We ran rev-vdW-DF2 on FeCoP2S6 (space group C2) and found that its cell volume V is 362.0 Å³ and its number of atoms in the cell is 20.

When ReNiBi (space group F-43m) is calculated with RPBE, the cell volume V (Z = 4) is 236.7 Å³.

We ran r²SCAN on Mn5Sb2O12 (space group I41/acd) and found that its cell volume V is 1727 Å³ and its number of atoms in the cell is 152.

When Hf5Au (space group Cmmm) is calculated with PET-MAD-S 1.6 (machine-learned potential) (remark: doubtful: it relaxed to a cell whose proportions differ from the given one's by over 8%), the cell volume V (12 atoms) is 248.5 Å³.